Simulation summary

ZnCd3STe3 [Cm] | r²SCAN | unit cell volume (16 atoms): 492.2 Å³
Mn₆O₅F₇ [C2, #5] | PBE+U | unit cell volume: 431.6 Å³ | number of atoms in the cell: 36 | volume per atom: 11.99 Å³
FeB-type TiSi [Pnma] | DFT-LDA | unit cell volume: 113.2 Å³ | number of atoms in the cell: 8 | volume per atom: 14.14 Å³
LaPSe [Pnma, #62] | GGA-PBE | unit cell volume (12 atoms): 292.0 Å³